Calculated properties

Formula, Space group, Theory, Remark, Result
Zn2TeS, "I-42d, tetragonal", DFT (r2SCAN), -, density 5.09 g/cm³; energy above competing phases 39 meV/atom; cohesive energy 2.78 eV/atom
Ti0.61Si0.27P0.12 glass, -, DFT (r2SCAN), a learned potential made the glass, density 4.370 g/cm³; mean coordination 11.607; mean bond length 2.796 Å; formation energy -0.690 eV/atom